DFT results

formula	symmetry	observed	method	remark	result
Ge2As2Te5	P-3m1	a = 4.084, c = 17.01 Å (trigonal)	r²SCAN+rVV10	-	lattice constant a 4.110 Å; lattice constant c 16.87 Å
hexagonal Ti$_4$CuZnN$_2$	P$\bar{6}$m2	-	r2SCAN	-	electrons per atom (filled shells, Ti 3d) 2.8; band centre from the Fermi level (filled shells, Ti 3d) -2.35 eV; electrons per atom (filled shells, Cu 3d) 9.7; band centre from the Fermi level (filled shells, Cu 3d) -3.02 eV; electrons per atom (filled shells, Zn 3d) 9.9; band centre from the Fermi level (filled shells, Zn 3d) -6.97 eV
MoSi2-type FeAl2	I4/mmm	-	r2SCAN	-	vibrational free energy (50 K) 54 meV/atom; vibrational free energy (100 K) 53 meV/atom; vibrational free energy (200 K) 45 meV/atom; vibrational free energy (298 K) 29 meV/atom; vibrational free energy (600 K) -61 meV/atom; vibrational free energy (1000 K) -237 meV/atom
orthorhombic Ca$_6$MgAl$_2$	Immm	-	r2SCAN	metallic, and in good metals electrons carry most of the heat	bulk over shear modulus 1.89; longitudinal sound speed 5.04 km/s; transverse sound speed 2.81 km/s; mean sound speed 3.13 km/s; Debye temperature 288 K; minimum lattice thermal conductivity 0.57 W/(m K)
trigonal NiPtO$_4$	P$\bar{3}$m1	-	TM	-	calculated smallest direct gap 0.580 eV
orthorhombic Cu$_5$Sb$_2$	Ibam	-	r2SCAN	-	mean Bader basin volume (Cu) 12.5 Å³; mean Bader basin volume (Sb) 22.0 Å³
Fm-3m MgO(100) on P-3m1 CaMg2Sb2(10-11)	-	-	r²SCAN+rVV10	-	work of separation 0.49 J/m²; shortest distance across 2.01 Å; interface dipole -0.47 eV
orthorhombic NaSi$_2$O$_4$(OH)·H$_2$O	Fdd2	-	r²SCAN shifted to the HSE06 gap	-	onset of direct absorption at 1 per μm 7.20 eV; calculated onset above band gap 0.22 eV; onset of direct absorption at 10 per μm 8.73 eV; direct absorption at 589 nm 0.00 per μm; efficiency of an ideal solar cell 0.5 μm thick by direct absorption 0.0 %